Computed values

1. SrGaF6 in R-3m: r2SCAN Curie temperature TC 93 K, magnetic ordering temperature in the mean-field approximation 190 K, Weiss constant θ 190 K, spin wave (SW) bandwidth WSW 1140 meV
2. SrAlF6 in Fm-3m, cubic: r2SCAN Curie temperature TC 58 K, magnetic ordering temperature in the mean-field approximation 152 K, Weiss constant θ 152 K, spin wave (SW) bandwidth WSW 661 meV
3. GdNi2O4 in Fd-3m, cubic: r2SCAN Curie temperature TC 206 K, magnetic ordering temperature in the mean-field approximation 254 K, Weiss constant θ 66 K, spin wave (SW) bandwidth WSW 134 meV
4. HfTiMnIn in P4mm, tetragonal: r2SCAN Curie temperature TC 1200 K, magnetic ordering temperature in the mean-field approximation 1740 K, Weiss constant θ 1740 K, spin wave (SW) bandwidth WSW 460 meV